First-principles data

At the r2SCAN with HSE06 band edges level, TiCu2Al on GaP(001) (remark: this method failed its lab check) shows a Schottky barrier Φ_n of 0.92 eV and a Schottky barrier Φ_p of 1.32 eV. At the r2SCAN level, YK2O6I [Fm-3m] (+3% biaxial strain parallel to (001), zero out-of-plane strain) shows a lowest optical phonon frequency at Γ (imaginary shown as negative) of 112.2 cm⁻¹. At the r2SCAN+rVV10 level, Bi2SnCd [I-42d] shows a mean Bader effective charge Q_B of Cd of 0.26 e, a mean Bader effective charge Q_B of Sn of 0.26 e and a mean Bader effective charge Q_B of Bi of -0.26 e. According to HSE06, MnIrS3 [R-3] has a calculated energy gap for one spin direction of 2.06 eV.